With PBEsol + SOC, we obtain for tetragonal W<sub>3</sub>Mo [I4/mmm, #139] a high-energy cut-off of the phonon spectrum of 32 meV.

With r2SCAN, we obtain for orthorhombic SrNi<sub>2</sub>P<sub>4</sub> [Fddd, #70] a high-energy cut-off of the phonon spectrum of 55 meV.